Simulation summary

With r2SCAN meta-GGA, we obtain for BaZnF₄ (Cmc2₁) (remark: signs depend on the cell's orientation) a piezoelectric constant e15 of 0.06 C/m2, a piezoelectric constant e24 of 0.47 C/m2, a piezoelectric constant e31 of 0.00 C/m2, a piezoelectric constant e32 of -0.27 C/m2 and a piezoelectric constant e33 of -0.68 C/m2.
Calculations on a mercury antisite on the copper site in Cu₂HgSnTe₄ (I4̄2m) (defect formation energy minimized over growth conditions) with r2SCAN+rVV10 with HSE06 band edges (remark: further charges may be stable) yield a defect formation energy E^f for a mid-gap Fermi level of 0.25 eV.
With HISS, we obtain for ordered Ba₀.₅Sr₀.₅Ir₂Ge₂ (Cmmm) a computed E_g of 0.0 eV.
With HSE06 hybrid DFT, we obtain for In2GaAlSb3As (P1) (+2% biaxial strain in the (001) plane, other dimensions held) a computed E_g of 0.5 eV.
With PET-OMat-S (machine-learned potential), we obtain for Fe3Ir (P4/mmm) (+3.6% biaxial strain in the (001) plane) an elastic strain energy of 23.49 meV atom⁻¹ and an average of the two in-plane principal stresses (tension taken as positive) of 7.871 GPa.
With SG4, we obtain for ordered SrS₀.₅Te₀.₅ (P4/mmm) (at the lattice parameters of Ba₂STe) a lowest zone-centre optic mode frequency (negative when imaginary) of -54.37 1/cm.
With r2SCAN+rVV10 with HSE06 band edges, we obtain for CaNb₂O₄(011) grown on MgSiN₂(100) a band offset VBM(CaNb₂O₄) − VBM(MgSiN₂) of 1.99 eV and a band offset CBM(CaNb₂O₄) − CBM(MgSiN₂) of -1.51 eV.
With r2SCAN+rVV10, we obtain for Cs3Rb2InBr6 (C2/m) a conduction-band effective mass of 0.70 m₀.
Calculations on K (Cmcm) with r2SCAN meta-GGA yield a real permittivity ε′ at 633 nm of -3.4 and an imaginary dielectric function ε_2(633 nm) of 0.28.
Calculations on the 119Sn Mössbauer spectrum of Y₃Rh₂Sn₃ (P6̄2m) with r2SCAN meta-GGA yield a δ(Sn) relative to CaSnO₃ or SnO₂ of 1.97 mm/s, a Mössbauer quadrupole splitting of tin of 1.30 mm/s, an electric field gradient V_zz at Sn of -15.6 ×10²¹ V/m² and an EFG asymmetry parameter η at the Sn site of 0.08.
With r2SCAN + SOC, we obtain for holes in CdZnSeS (P3m1) a maximum PF/τ at 300 K with a Seebeck coefficient of at least 100 μV/K in magnitude of 6.0 ×10¹⁰ W/(m K² s).
With r2SCAN meta-GGA, we obtain for LaAuAs (P3m1) a single-crystal elastic constant C11 of 172 GPa, a single-crystal elastic constant C12 of 68.7 GPa, a single-crystal elastic constant C13 of 53.7 GPa, a single-crystal elastic constant C33 of 109 GPa, a single-crystal elastic constant C44 of 50.0 GPa and a single-crystal elastic constant C14 of -15.8 GPa.
Calculations on MgHf₂N₃ (Pnma) with r2SCAN meta-GGA yield a minimum plasma energy over polarizations of 4.27 eV, a principal plasma energy ratio ħω_p,mid/ħω_p,max of 0.74, a solar-weighted absorptance of a planar surface of 45 %, a visible light transmission (VLT) at 200 nm film thickness of 3 %, a negative of the ratio of the real to the imaginary part of the permittivity at 555 nm of 0.00 and a reflectance at 555 nm of 30 %.
Calculations on CaAu₇Ga₂Sn₂ (Cmmm) with r2SCAN meta-GGA yield a Ca 3d projected DOS at the Fermi level (states/eV per Ca atom) of 0.27, an Au 5d projected DOS at the Fermi level (states/eV per Au atom) of 0.065, a Ga 4s projected DOS at the Fermi level (states/eV per Ga atom) of 0.088, a Ga 4p projected DOS at the Fermi level (states/eV per Ga atom) of 0.27, a Sn 5s projected DOS at the Fermi level (states/eV per Sn atom) of 0.10 and a Sn 5p projected DOS at the Fermi level (states/eV per Sn atom) of 0.36.
Calculations on AgPS₄ (P1̄) with r2SCAN+rVV10 yield a single-crystal elastic constant C44 of 16.7 GPa, a single-crystal elastic constant C55 of 11.9 GPa, a single-crystal elastic constant C66 of 11.5 GPa, a single-crystal elastic constant C14 of 7.7 GPa, a single-crystal elastic constant C15 of -7.1 GPa and a single-crystal elastic constant C16 of -5.9 GPa.
With r2SCAN meta-GGA, we obtain for YSc₂Pt (Immm) an interband contribution to ε_2 at 0.5 eV of 35, an interband contribution to ε_2 at 0.75 eV of 33, an interband contribution to ε_2 at 1 eV of 26, an interband contribution to ε_2 at 1.25 eV of 23, an interband contribution to ε_2 at 1.5 eV of 18 and an interband contribution to ε_2 at 2 eV of 16.